crystal; symmetry; method; result
InBiO4; C2/c; r2SCAN; "volumetric mass density 8.508 g/cm^3; average nearest-neighbor distance 2.095 Å; a-axis lattice constant 7.250 Å; b-axis lattice constant 11.17 Å; cell length c 5.153 Å; lattice angle β of the conventional cell 133.5 °"
LaSc2Co9; R-3m; r2SCAN; volumetric mass density 7.47 g/cm^3